Computed values

At the r2SCAN level, Mn5SiB2 (I4/mcm) shows an isochoric molar heat capacity at 50 K of 12.8 J/(mol K), an isochoric molar heat capacity at 100 K of 60.0 J/(mol K), an isochoric molar heat capacity at 200 K of 127.2 J/(mol K), an isochoric molar heat capacity at 298 K of 158.4 J/(mol K), an isochoric molar heat capacity at 600 K of 187.2 J/(mol K) and an isochoric molar heat capacity at 1000 K of 195.2 J/(mol K).

At the r2SCAN level, O4 Pd1 V1 (I4_1md) shows an isochoric molar heat capacity at 50 K of 10.8 J/(mol K), an isochoric molar heat capacity at 100 K of 36.6 J/(mol K), an isochoric molar heat capacity at 200 K of 82.8 J/(mol K), an isochoric molar heat capacity at 298 K of 109.8 J/(mol K), an isochoric molar heat capacity at 600 K of 137.4 J/(mol K) and an isochoric molar heat capacity at 1000 K of 145.2 J/(mol K).

According to r²SCAN+rVV10, K3CuS2 (R-3c) has an isochoric molar heat capacity at 50 K of 60.0 J/(mol K), an isochoric molar heat capacity at 100 K of 106.2 J/(mol K), an isochoric molar heat capacity at 200 K of 133.8 J/(mol K), an isochoric molar heat capacity at 298 K of 141.6 J/(mol K), an isochoric molar heat capacity at 600 K of 147.6 J/(mol K) and an isochoric molar heat capacity at 1000 K of 148.8 J/(mol K).

At the r²SCAN+rVV10 level, SrCl2·6H2O (P321) shows an isochoric molar heat capacity at 50 K of 63 J/(mol K), an isochoric molar heat capacity at 100 K of 145 J/(mol K), an isochoric molar heat capacity at 200 K of 244 J/(mol K), an isochoric molar heat capacity at 298 K of 296 J/(mol K), an isochoric molar heat capacity at 600 K of 368 J/(mol K) and an isochoric molar heat capacity at 1000 K of 414 J/(mol K).

At the r2SCAN level, La1 O3 (Cmcm) shows an isochoric molar heat capacity at 50 K of 16.4 J/(mol K), an isochoric molar heat capacity at 100 K of 40.8 J/(mol K), an isochoric molar heat capacity at 200 K of 69.2 J/(mol K), an isochoric molar heat capacity at 298 K of 80.8 J/(mol K), an isochoric molar heat capacity at 600 K of 93.2 J/(mol K) and an isochoric molar heat capacity at 1000 K of 97.2 J/(mol K).

According to r2SCAN, Cu2 La2 O5 (P4_2/m) has an isochoric molar heat capacity at 50 K of 32.4 J/(mol K), an isochoric molar heat capacity at 100 K of 85.5 J/(mol K), an isochoric molar heat capacity at 200 K of 156.6 J/(mol K), an isochoric molar heat capacity at 298 K of 188.1 J/(mol K), an isochoric molar heat capacity at 600 K of 214.2 J/(mol K) and an isochoric molar heat capacity at 1000 K of 220.5 J/(mol K).

At the r2SCAN level, Ba1 Mg2 Si2 (I4/mmm) shows an isochoric molar heat capacity at 50 K of 27.0 J/(mol K), an isochoric molar heat capacity at 100 K of 68.0 J/(mol K), an isochoric molar heat capacity at 200 K of 104.0 J/(mol K), an isochoric molar heat capacity at 298 K of 114.5 J/(mol K), an isochoric molar heat capacity at 600 K of 122.0 J/(mol K) and an isochoric molar heat capacity at 1000 K of 124.0 J/(mol K).

According to r²SCAN+rVV10, Cs1 Cu1 O1 (Cmcm) has an isochoric molar heat capacity at 50 K of 31.5 J/(mol K), an isochoric molar heat capacity at 100 K of 46.5 J/(mol K), an isochoric molar heat capacity at 200 K of 59.1 J/(mol K), an isochoric molar heat capacity at 298 K of 65.7 J/(mol K), an isochoric molar heat capacity at 600 K of 72.0 J/(mol K) and an isochoric molar heat capacity at 1000 K of 73.8 J/(mol K).

At the r²SCAN+rVV10 level, Cl18 Lu1 Nb6 (R-3) shows an isochoric molar heat capacity at 50 K of 140 J/(mol K), an isochoric molar heat capacity at 100 K of 338 J/(mol K), an isochoric molar heat capacity at 200 K of 515 J/(mol K), an isochoric molar heat capacity at 298 K of 570 J/(mol K), an isochoric molar heat capacity at 600 K of 610 J/(mol K) and an isochoric molar heat capacity at 1000 K of 618 J/(mol K).

According to r²SCAN+rVV10, Mn1 P1 S3 (R-3) has an isochoric molar heat capacity at 50 K of 24.0 J/(mol K), an isochoric molar heat capacity at 100 K of 58.5 J/(mol K), an isochoric molar heat capacity at 200 K of 92.5 J/(mol K), an isochoric molar heat capacity at 298 K of 106.5 J/(mol K), an isochoric molar heat capacity at 600 K of 119.5 J/(mol K) and an isochoric molar heat capacity at 1000 K of 122.5 J/(mol K).

At the r2SCAN level, CoAsS (Pmn21) shows an isochoric molar heat capacity at 50 K of 6.3 J/(mol K), an isochoric molar heat capacity at 100 K of 27.6 J/(mol K), an isochoric molar heat capacity at 200 K of 54.9 J/(mol K), an isochoric molar heat capacity at 298 K of 64.8 J/(mol K), an isochoric molar heat capacity at 600 K of 72.0 J/(mol K) and an isochoric molar heat capacity at 1000 K of 73.8 J/(mol K). In experiments on CoAsS (cobaltite, Pca21), the heat capacity is 68.7 J/(mol K).

At the r²SCAN+U level, LiCo2O4 (P2/m) shows an isochoric molar heat capacity at 50 K of 8.4 J/(mol K), an isochoric molar heat capacity at 100 K of 30.8 J/(mol K), an isochoric molar heat capacity at 200 K of 85.4 J/(mol K), an isochoric molar heat capacity at 298 K of 121.1 J/(mol K), an isochoric molar heat capacity at 600 K of 158.2 J/(mol K) and an isochoric molar heat capacity at 1000 K of 168.7 J/(mol K).

At the r2SCAN level, antiperovskite MgNi3C shows an isochoric molar heat capacity at 50 K of 29.0 J/(mol K), an isochoric molar heat capacity at 100 K of 61.5 J/(mol K), an isochoric molar heat capacity at 200 K of 92.0 J/(mol K), an isochoric molar heat capacity at 298 K of 105.5 J/(mol K), an isochoric molar heat capacity at 600 K of 119.0 J/(mol K) and an isochoric molar heat capacity at 1000 K of 122.5 J/(mol K).

At the r2SCAN level, O6 Sr1 Te1 Ti1 (P-31c) shows an isochoric molar heat capacity at 50 K of 27.9 J/(mol K), an isochoric molar heat capacity at 100 K of 67.5 J/(mol K), an isochoric molar heat capacity at 200 K of 128.7 J/(mol K), an isochoric molar heat capacity at 298 K of 165.6 J/(mol K), an isochoric molar heat capacity at 600 K of 206.1 J/(mol K) and an isochoric molar heat capacity at 1000 K of 217.8 J/(mol K).

At the r²SCAN+rVV10 level, Bi1 Sb1 Te3 (R3m) shows an isochoric molar heat capacity at 50 K of 78.0 J/(mol K), an isochoric molar heat capacity at 100 K of 109.0 J/(mol K), an isochoric molar heat capacity at 200 K of 120.5 J/(mol K), an isochoric molar heat capacity at 298 K of 123.0 J/(mol K), an isochoric molar heat capacity at 600 K of 124.0 J/(mol K) and an isochoric molar heat capacity at 1000 K of 124.5 J/(mol K).

At the r2SCAN level, Ba1 O4 Y2 (Pnma) shows an isochoric molar heat capacity at 50 K of 25.9 J/(mol K), an isochoric molar heat capacity at 100 K of 70.0 J/(mol K), an isochoric molar heat capacity at 200 K of 125.3 J/(mol K), an isochoric molar heat capacity at 298 K of 147.7 J/(mol K), an isochoric molar heat capacity at 600 K of 167.3 J/(mol K) and an isochoric molar heat capacity at 1000 K of 171.5 J/(mol K).

At the r²SCAN+rVV10 level, C2H12FeN10O6 (P-1) shows an isochoric molar heat capacity at 50 K of 59 J/(mol K), an isochoric molar heat capacity at 100 K of 143 J/(mol K), an isochoric molar heat capacity at 200 K of 254 J/(mol K), an isochoric molar heat capacity at 298 K of 341 J/(mol K), an isochoric molar heat capacity at 600 K of 515 J/(mol K) and an isochoric molar heat capacity at 1000 K of 623 J/(mol K).

At the r2SCAN level, La2 Mg1 O6 Pd1 (P2_1/c) shows an isochoric molar heat capacity at 50 K of 31 J/(mol K), an isochoric molar heat capacity at 100 K of 84 J/(mol K), an isochoric molar heat capacity at 200 K of 160 J/(mol K), an isochoric molar heat capacity at 298 K of 198 J/(mol K), an isochoric molar heat capacity at 600 K of 234 J/(mol K) and an isochoric molar heat capacity at 1000 K of 244 J/(mol K).

At the r²SCAN+rVV10 level, graphite (C) (P63/mmc) shows an isochoric molar heat capacity at 50 K of 0.5 J/(mol K), an isochoric molar heat capacity at 100 K of 1.7 J/(mol K), an isochoric molar heat capacity at 200 K of 4.9 J/(mol K), an isochoric molar heat capacity at 298 K of 8.4 J/(mol K), an isochoric molar heat capacity at 600 K of 16.4 J/(mol K) and an isochoric molar heat capacity at 1000 K of 21.0 J/(mol K). Measurements on C (P63/mmc) find a heat capacity of 8.52 J/(mol K) (graphite, 298.15 K).

According to r2SCAN, Ba2 O8 Si3 (P2_1) has an isochoric molar heat capacity at 50 K of 52 J/(mol K), an isochoric molar heat capacity at 100 K of 107 J/(mol K), an isochoric molar heat capacity at 200 K of 177 J/(mol K), an isochoric molar heat capacity at 298 K of 220 J/(mol K), an isochoric molar heat capacity at 600 K of 283 J/(mol K) and an isochoric molar heat capacity at 1000 K of 308 J/(mol K). Experimentally, Ba2 O8 Si3 (P21/c) has a heat capacity of 53.68 cal/(mol K) (298 K).

At the r2SCAN level, B13N2 (C2/m) shows an isochoric molar heat capacity at 50 K of 3 J/(mol K), an isochoric molar heat capacity at 100 K of 18 J/(mol K), an isochoric molar heat capacity at 200 K of 84 J/(mol K), an isochoric molar heat capacity at 298 K of 159 J/(mol K), an isochoric molar heat capacity at 600 K of 288 J/(mol K) and an isochoric molar heat capacity at 1000 K of 339 J/(mol K).

According to r2SCAN, hexagonal BaAl2O4 (P6_3) has an isochoric molar heat capacity at 50 K of 26.6 J/(mol K), an isochoric molar heat capacity at 100 K of 55.3 J/(mol K), an isochoric molar heat capacity at 200 K of 97.3 J/(mol K), an isochoric molar heat capacity at 298 K of 123.2 J/(mol K), an isochoric molar heat capacity at 600 K of 156.8 J/(mol K) and an isochoric molar heat capacity at 1000 K of 167.3 J/(mol K).

According to r2SCAN, La3Y2Ga3O12 (Ia-3d) has an isochoric molar heat capacity at 50 K of 62 J/(mol K), an isochoric molar heat capacity at 100 K of 172 J/(mol K), an isochoric molar heat capacity at 200 K of 326 J/(mol K), an isochoric molar heat capacity at 298 K of 398 J/(mol K), an isochoric molar heat capacity at 600 K of 468 J/(mol K) and an isochoric molar heat capacity at 1000 K of 488 J/(mol K).

At the r2SCAN level, LaTa3O9 (Pnma) shows an isochoric molar heat capacity at 50 K of 40 J/(mol K), an isochoric molar heat capacity at 100 K of 104 J/(mol K), an isochoric molar heat capacity at 200 K of 196 J/(mol K), an isochoric molar heat capacity at 298 K of 246 J/(mol K), an isochoric molar heat capacity at 600 K of 299 J/(mol K) and an isochoric molar heat capacity at 1000 K of 315 J/(mol K).